DFT results

[DFT (r2SCAN)] LaCu3Ga2 (space group Cmmm): mean Bader charge (La) = 1.44 e, mean Bader charge (Cu) = -0.33 e, mean Bader charge (Ga) = -0.23 e
[mBEEF] NaCuS (space group P4/nmm): hole mass (harmonic mean over directions) = 0.663 m_e
[DFT (r2SCAN)] MgGeSe3 (space group R-3): volume = 22.5 Å³ per atom
[r²SCAN+rVV10] Y4IrTeSe2 (space group P2/m, #10): shear modulus = 37.8 GPa, Young's modulus = 95.8 GPa, Poisson ratio = 0.27, density = 6.76 g/cm³, hydrostatic bulk modulus = 68.8 GPa, universal anisotropy index = 0.73
[DFT (r2SCAN)] copper platinum oxide Cu4PtO5 (space group P2/m, #10): net moment = 0.00 μB per atom
[r²SCAN+rVV10 with HSE06 band edges] ordered Cd0.75Zn0.25Te (space group P-43m, #215), tellurium self-interstitial: zero phonon line (electron capture at charge +1) = 1.38 eV, relaxation energy (electron capture at charge +1) = 0.15 eV, mean phonon energy (electron capture at charge +1) = 17 meV, lower bound on the Huang Rhys factor (electron capture at charge +1) = 8.8, classical barrier to nonradiative capture (electron capture at charge +1) = 2.52 eV, emission peak if radiative (electron capture at charge +1) = 1.23 eV
[DFT-PBEsol] ordered Ba0.75Sr0.25C2 (space group C2, #5): shear modulus (Hill average) = 10.28 GPa, Young's modulus (Hill average) = 28.69 GPa, highest zone-centre vibration of the computed cell = 1860 cm⁻¹, energy of mixing from BaC2 and SrC2 in the C2/c structure = 3.027 meV/atom, Poisson's ratio (Hill average) = 0.396, longitudinal speed of sound in a polycrystal = 3.944 km/s
[hybrid DFT (HSE06)] potassium lanthanum bismuth oxide K3LaBi2O6 (space group P-3m1, #164): calculated band gap = 4.18 eV